Computed values

With PET-OMat-S+D3(BJ) (machine-learned potential), we obtain for AgAlS2 (P3m1) a unit cell volume (4 atoms) of 71.73 Å³.